RbSc5Te8 (C2/m), holes by HSE06 + spin-orbit coupling → maximum power factor divided by relaxation time at 300 K 4.3 ×10¹⁰ W/(m K² s), maximum power factor divided by relaxation time at 600 K 12 ×10¹⁰ W/(m K² s), maximum power factor divided by relaxation time at 900 K 19 ×10¹⁰ W/(m K² s)
trigonal BiCoPdO₆ (P3̄1c, trigonal) by r2SCAN+U → number of electrons in occupied 4d states per Pd atom 7.8, occupied Pd 4d band center relative to the Fermi level -4.09 eV, number of electrons in occupied 2p states per O atom 4.9, occupied O 2p band center relative to the Fermi level -3.23 eV
tetragonal ZrPd₅Al (P4/mmm, tetragonal) by DFT-r2SCAN → imaginary part of the dielectric constant due to interband transitions at 3 eV 20, imaginary part of the dielectric constant due to interband transitions at 5 eV 7.9
K3Ir(CN)6 (Pbcn) by DFT-r2SCAN → me* (DOS) 4.1 m_e, effective density of states in the conduction band at 300 K 2.1e+20 per cm³, splitting between the lowest and second-lowest conduction bands 0.00 eV, valence-band hole effective mass 8.5 m_e, density-of-states mass md* for holes 9.8 m_e, effective valence band density of states (300 K) 7.7e+20 per cm³
tetragonal BeCdSn₂As₄ (I4̄2m, tetragonal), 300 K by r2SCAN+rVV10 → median mean free path of heat-carrying phonons 210 nm, median group velocity vg of the heat carriers 2.1 km s⁻¹, median τ of heat-carrying phonons 75 ps
monoclinic La₃PTe₂ (C2/m, monoclinic) by r2SCAN+rVV10 → real part of the dielectric function at 633 nm 4.1, imaginary part of the dielectric function at 633 nm 1.8
tetragonal BaCu₂O₂ (I4₁/amd, tetragonal), Cu antisite on the Ba site, in the growth limit that most favours this defect by r2SCAN with HSE06 band edges → formation energy at the VBM for charge state -2 4.89 eV, formation energy at the VBM for charge state -3 7.50 eV
orthorhombic Li₂ZnPdF₈ (Cmmm, orthorhombic) by DFT-r2SCAN → minimum zinc–fluorine bond distance d_min 1.89 Å, minimum palladium–fluorine bond distance d_min 1.91 Å, minimum lithium–fluorine bond distance d_min 1.94 Å